DFT results

Compound  Space group  Functional  Result
Zn₆ZrMg  Amm2  r²SCAN  mean Bader basin volume V_Bader of Mg 6.1 Å³; mean Bader basin volume V_Bader of Zr 15.7 Å³; mean Bader basin volume V_Bader of Zn 17.7 Å³
Na2NbO3F  P4/nmm  r²SCAN  convex hull distance ΔE_hull 57 meV atom⁻¹; cohesive energy per atom 5.31 eV per atom; density 3.68 g/cm3
IrSn3S  C2/c  r²SCAN  electric field gradient Vzz at S 5.68 ×10²¹ V/m²; quadrupole asymmetry parameter for sulfur 0.91; modulus of the sulfur nuclear quadrupole coupling e²Qq/h 9.53 MHz; highest zero-field quadrupole resonance frequency of the S nuclei 5.38 MHz
In₄AgRh₅  P4/mmm  r²SCAN  5p orbital population per In atom (occupied states) 2.0; In 5p-band center vs. EF (occupied states) -4.02 eV